crystal & space group & case & functional & largest shift of a host atom [Å] \\
\hline
La2Au6Al & P-3m1 & neutral Au interstitial, 27-atom cell & r2SCAN meta-GGA & 0.557 \\
La2BiO5 & C2 & neutral O interstitial, 32-atom cell & r2SCAN meta-GGA & 1.958 \\
Cu6Zn5Ge & P2/m & neutral N interstitial, 24-atom cell & r2SCAN meta-GGA & 0.212 \\